First-principles data

formula & symmetry & functional & Reuss bulk modulus at 300 K by r2SCAN [GPa] \\
\hline
CaPdAlSi2 & I-4m2 & r2SCAN, Reuss's bound at 300 K & 94.6 \\
Hf7Sr2O16 & R-3, #148 & r2SCAN, Reuss's bound at 300 K & 190.7 \\